{"compound": "Bi₂Te₃", "space_group": "R-3m, rhombohedral", "method": "r²SCAN+rVV10", "layer electron affinity [eV]": 4.33, "layer thickness between outermost nuclei [Å]": 7.55, "layer strain when freed [%]": -0.5, "layer spacing in the crystal [Å]": 10.49, "shortest contact between layers [Å]": 3.92}
{"compound": "MoMnBa₂O₆", "space_group": "Fm-3m, cubic", "method": "DFT-PBEsol", "net magnetic moment [μB/atom]": 0.36}
{"compound": "AcLa₂Cs₃Se₆", "space_group": "C2/m, monoclinic", "method": "r²SCAN+rVV10", "energy above hull [meV/atom]": 2, "cohesive energy [eV/atom]": 4.67, "density [g/cm³]": 5.21, "formation energy with spin-orbit coupling [eV/atom]": -2.096}
{"compound": "Rh₂Zr₇Hf₂", "space_group": "C2/m, monoclinic", "method": "DFT-r2SCAN", "states at the Fermi level [per eV per atom]": 1.20}